DFT results

HfO2 (space group Pca21), Zr on Hf's site next to Zr on Hf's site by HSE06 => binding energy for Fermi level at the host's own trapped hole's level (isolated defects minus complex) 0.00 eV, binding energy for E$_{F}$ = E$_{v}$ + E$_{g}$/2 (isolated defects minus complex) 0.00 eV, binding energy for n-type limit, E$_{F}$ = E$_{c}$ (isolated defects minus complex) -0.27 eV, binding energy for neutral pair from neutral constituents (isolated defects minus complex) 0.00 eV
CrFeCoO$_{4}$ (space group No. 76) by r2SCAN+U shifted to the HSE06 gap => static refractive index n(0) 2.25, high-frequency dielectric constant ε$_{∞}$ 5.06, index of refraction at 589 nm 2.38, birefringence in the long-wavelength limit 0.002, birefringence Δn at 589 nm 0.004, Abbe number (ν$_{d}$) 11
CaB$_{4}$S$_{7}$ (space group No. 31), vacant sulfur site, site multiplicity 4, Wyckoff letter b, coordinates 0.12, 0.33, 0.47 by HSE06 (remark: further charges may be stable) => (0/2+) defect level above the top of the valence band 2.12 eV, (0/2+) defect level below the bottom of the conduction band 1.66 eV, (−/0) defect level above the top of the valence band 2.34 eV, (−/0) defect level below the bottom of the conduction band 1.44 eV, (2−/−) defect level above the top of the valence band 2.57 eV, (2−/−) defect level below the bottom of the conduction band 1.20 eV
Au$_{2}$Ba$_{5}$Sb (space group No. 140) by r²SCAN => V/N 38.8 Å³/atom
ZnNi$_{2}$Hf$_{3}$ (space group No. 123) by r²SCAN => unscreened Drude plasma frequency ħω_p 4.12 eV, minimum principal-axis bare plasma energy ħω_p,min 3.89 eV, lowest bulk plasmon energy 15.59 eV, quasi-static Q$_{LSPR}$ (−ε$_{1}$/ε$_{2}$) at 633 nm 0.16, solar absorptance of an opaque sample 43 %, visible light transmittance of a 10 nm film 31 %
Y2Ni3ZnSi4 (space group P-4m2) by r²SCAN => mean ε2 over 800–2500 nm (interband only, no Drude term) 25
Ag2B2TeS2Se (space group C2), +2.4% biaxial strain in the (001) plane by r²SCAN => largest S–ligand distance in the first coordination shell 1.947 Å, strain perpendicular to the (001) plane -2.205 %
Bi$_{4}$ZrHf (space group No. 97) by r2SCAN+rVV10 => average Bader volume of Hf 17.2 Å3, average Bader volume of Zr 16.8 Å3, average Bader volume of Bi 30.6 Å3
non-crystalline Si$_{8}$Te$_{52}$S$_{40}$ by r2SCAN+rVV10 (remark: a learned potential made the glass) => harmonic c$_{V}$ at 100 K 0.205 J/(g K), harmonic c$_{V}$ at 150 K 0.241 J/(g K), harmonic c$_{V}$ at 200 K 0.261 J/(g K), harmonic c$_{V}$ at 250 K 0.274 J/(g K), harmonic c$_{V}$ at 300 K 0.282 J/(g K), harmonic c$_{V}$ at 400 K 0.292 J/(g K)
Rb$_{3}$AmP$_{2}$O$_{8}$ (space group No. 164) by r²SCAN => per-atom electron population of the occupied P(3p) states 1.1, centre of gravity of the occupied P 3p states with respect to the top of the valence band -6.30 eV, per-atom electron population of the occupied O(2p) states 5.0, centre of gravity of the occupied O 2p states with respect to the top of the valence band -4.03 eV
GdRb$_{3}$F$_{6}$ (space group No. 5) by r²SCAN => Gd-site V$_{zz}$ -3.80 ×10²¹ V/m², asymmetry parameter of the electric field gradient at Gd 0.30, Gd NQCC (absolute value) 117 MHz, highest pure quadrupole resonance frequency of gadolinium 59.2 MHz
GaNi$_{3}$Ca$_{4}$ (space group No. 25) by r²SCAN => C44 30.3 GPa, C55 19.7 GPa, C66 22.1 GPa
CoBa$_{2}$Si$_{2}$O$_{7}$(101) slab (space group No. 113), outermost layer O (out of SiO$_{3}$), subsurface Ba, SiO$_{2}$ (out of SiO$_{3}$) and Co by r2SCAN+U => O surface-atom displacement along the outward normal, referenced to the slab center -0.16 Å
Al$_{2}$CTe (space group No. 122) by HSE06 + SOC => σ/τ at zero doping and T = 900 K 0.0028 ×10¹⁸ per Ω m s
CoNb$_{2}$Si$_{2}$(001) slab (space group No. 12), 15.9 Å thick by HSE06 (remark: doubtful: it includes the strain energy of another functional's geometry) => E$_{surf}$ 2.55 J m⁻²
scheelite-type CaMoO4 (space group I41/a), (001) surface, ending in 2 O over CaMo, from the bulk band edges by r²SCAN => VBM depth below vacuum 7.80 eV
Cr$_{3}$WP$_{6}$O$_{24}$ (space group No. 1) by r2SCAN+U and HSE06 (remark: signs depend on the cell's orientation) => d21 coefficient 1.9 pC/N, d22 coefficient 2.3 pC/N, d23 coefficient -1.4 pC/N, d24 coefficient -0.9 pC/N, d25 coefficient 1.7 pC/N, d26 coefficient 1.2 pC/N
AgTlTe (space group No. 62), tellurium-on-thallium antisite, Δμ at the growth limit of lowest defect ΔH$_{f}$ by r2SCAN+rVV10 with HSE06 band edges => formation energy in the +1 charge state with the Fermi level at the valence band maximum 0.78 eV, formation energy in the -1 charge state with the Fermi level at the valence band maximum 1.22 eV
C$_{13}$H$_{17}$ClN$_{4}$O$_{3}$ (space group No. 2) by r2SCAN+rVV10 => m$_{e}$* 6.20 m₀
SrBaGe (space group No. 62) by r²SCAN => pressure coefficient of the highest-frequency mode 5.9 cm-1/GPa, Grüneisen parameter γ$_{i}$ of the highest-wavenumber mode 1.20, smallest Gruneisen parameter of phonon modes at 50 cm-1 and above 0.4, B 28 GPa
TiU$_{2}$(10$\bar{1}$2) slab (space group No. 191) by r²SCAN => WF 3.51 eV
Ba$_{2}$SiS$_{4}$ (space group No. 40) by r2SCAN+rVV10 => C44 16.3 GPa, C55 17.7 GPa, C66 18.4 GPa
I4/mmm WSi$_{2}$ (101)/I4$_{1}$/amd YPO$_{4}$ (100) by r2SCAN+rVV10 with HSE06 band edges (remark: this method failed a lab check: a barrier's change between two metals on one substrate) => Schottky barrier Φ$_{n}$ 2.93 eV, Schottky barrier Φ$_{p}$ 4.94 eV
NiInCr4S8 (space group F-43m) by r²SCAN => m$_{e}$* 1.60 m₀
CuBaGe (space group No. 62) by r²SCAN => spectral reflectance R(λ) at 450 nm 35 %, spectral reflectance R(λ) at 550 nm 43 %, spectral reflectance R(λ) at 633 nm 50 %, spectral reflectance R(λ) at 650 nm 51 %
Ti/AlSb (110) Schottky junction by r2SCAN with HSE06 band edges (remark: this method failed a lab check: a barrier's change between two contacts on one III–V crystal; this method failed a lab check: a barrier's change between two nitrides or other such compounds on Si or Ge) => Schottky barrier Φ$_{n}$ 0.694 eV, Schottky barrier Φ$_{p}$ 0.877 eV [experiment: Ti on AlSb: Schottky barrier for holes = 0.53 eV (p-type)]
SnAg$_{2}$Se$_{2}$S (space group No. 36) by r2SCAN + SOC (remark: The undoped crystal's own electrons and holes change the coefficient by 10 μV/K or more up to 10¹⁸ per cm³ at 300 K, up to 10¹⁹ at 600 K and up to 10²⁰ at 900 K, and the second set's often at heavier doping and lower temperature too. Those values, of which some even have their sign reversed, hang on the gap, and on giving electrons and holes the same relaxation time. r2SCAN usually makes a gap too narrow. HSE06 gives these bands a gap of 0.80 eV) => ratio of c-axis electrical conductivity to relaxation time at 300 K without doping 0.022 ×10¹⁸ per Ω m s, ratio of c-axis electrical conductivity to relaxation time at 600 K without doping 0.56 ×10¹⁸ per Ω m s, ratio of c-axis electrical conductivity to relaxation time at 900 K without doping 1.9 ×10¹⁸ per Ω m s
AlCo$_{3}$Mn$_{2}$ (space group No. 65) by WC (remark: doubtful: it includes the strain energy of another functional's geometry) => formation energy -0.23 eV per atom
Ga$_{2}$InZn$_{3}$Pd$_{3}$Rh$_{3}$ (space group No. 35), under an applied pressure of 2 GPa by r²SCAN => average DOS within approximately ±0.4 eV of the Fermi level 0.325 states/eV per atom
P4$_{2}$/mnm FeF$_{2}$ (110)/P4$_{1}$2$_{1}$2 SiO$_{2}$ (100) heterointerface by r2SCAN+rVV10 with HSE06 band edges => valence-band edge of FeF$_{2}$ above that of SiO$_{2}$ 3.22 eV, conduction-band edge of FeF$_{2}$ above that of SiO$_{2}$ -0.63 eV
Cu2CdSnTe2S2 (space group Fmm2), Mg on Cu's site by r2SCAN+rVV10 with HSE06 band edges => (0/+) defect level above the top of the valence band 0.55 eV, (0/+) defect level below the bottom of the conduction band 0.01 eV
CsMnP (space group P4/nmm) by r2SCAN+rVV10 => Cs-site V$_{zz}$ 0.83 ×10²¹ V/m², asymmetry parameter of the electric field gradient at Cs 0.00, Cs NQCC (absolute value) 0.069 MHz, highest pure quadrupole resonance frequency of cesium 0.015 MHz, Mn-site V$_{zz}$ 3.10 ×10²¹ V/m², asymmetry parameter of the electric field gradient at Mn 0.00